[GGA-PBE] GaCo2Ca2 (#15) (remark: another spin order may be lower): total spin moment per formula unit = 1.23 μB
[PBE0] AlLi2NaF6 (#45): net magnetic moment = 0.00 μB per formula unit